DFT results

Q: What does r2SCAN+rVV10 give for La3SbSe2 in Immm?
A: The formation energy per atom is -2.02 eV atom⁻¹.

Q: What does AM05 give for YTaPb in P4/nmm?
A: The formation energy per atom is -0.14 eV atom⁻¹.

Task: estimate the DFT (LDA) result for a 2D sheet of TiZrTaSe6 in R3 (1L) (remark: doubtful: it includes the strain energy of another functional's geometry).
Answer: formation energy per atom -1.02 eV atom⁻¹

Task: estimate the PET-OMat-S (machine-learned potential) result for In4AlAs3Sb2 in Imm2.
Answer: formation energy per atom -0.19 eV atom⁻¹

Q: What does hybrid DFT (HSE06) give for Ti2WRh3 in P4/mmm?
A: The formation energy per atom is -0.63 eV atom⁻¹.

Task: estimate the r2SCANh result for Mg16Ga8AsP7N32 in Cm.
Answer: formation energy per atom -0.95 eV atom⁻¹

Task: estimate the r2SCAN, corrected for spin-orbit coupling result for filled skutterudite CeRu4Sb12.
Answer: formation energy per atom -0.39 eV atom⁻¹

Task: estimate the r2SCAN+U result for Sr2CoFeO6 in I4/mmm.
Answer: formation energy per atom -2.06 eV atom⁻¹

Task: estimate the r2SCAN+U result for Pb3CrO6 in P2_1/m.
Answer: formation energy per atom -1.55 eV atom⁻¹

Task: estimate the rSCAN result for RbSrSb in P4/nmm.
Answer: formation energy per atom -0.93 eV atom⁻¹

Task: estimate the DFT-PBEsol result for La2TaNb3Ru4 in C222.
Answer: formation energy per atom -0.16 eV atom⁻¹

Q: What does r2SCAN+rVV10 give for K3NaAg2P2 in Pm?
A: The formation energy per atom is -0.41 eV atom⁻¹.

Task: estimate the r2SCAN+rVV10 result for C10H17Cl5ORuS2 in P-1.
Answer: formation energy per atom -0.31 eV atom⁻¹

Task: estimate the DFT-PBEsol result for CrMn2Ni in P4/mmm (remark: doubtful).
Answer: formation energy per atom 0.05 eV atom⁻¹

Task: estimate the hybrid DFT (HSE06) result for Ca2Mn3As2O2 in I-4m2.
Answer: formation energy per atom -1.57 eV atom⁻¹

Q: What does DFT (r2SCAN) give for Be4BP in I4_1/amd?
A: The formation energy per atom is -0.14 eV atom⁻¹.

Task: estimate the DFT (r2SCAN) result for Pd8Al2Se in P4/mmm.
Answer: formation energy per atom -0.54 eV atom⁻¹

Task: estimate the r2SCAN+rVV10 result for ZnIn2Ga2As4Te in R3m.
Answer: formation energy per atom -0.39 eV atom⁻¹

Task: estimate the r2SCAN+rVV10 result for wurtzite boron arsenide.
Answer: formation energy per atom -0.10 eV atom⁻¹

Task: estimate the r2SCAN+U result for Cu2ZnMn3O8 in P4_332.
Answer: formation energy per atom -1.59 eV atom⁻¹

Task: estimate the r2SCAN+rVV10 result for Ba8Ag7SnTe8F8 in F222.
Answer: formation energy per atom -2.15 eV atom⁻¹

Task: estimate the DFT (r2SCAN) result for Ba2Ru2Cu4P5 in P4/mmm.
Answer: formation energy per atom -0.69 eV atom⁻¹

Q: What does MACE-MPA-0 (machine-learned potential) give for TiNb3Mo2C3 in P3m1?
A: The formation energy per atom is -0.43 eV atom⁻¹.

Task: estimate the r2SCAN+rVV10 result for CuSn2As3 in Cc.
Answer: formation energy per atom -0.09 eV atom⁻¹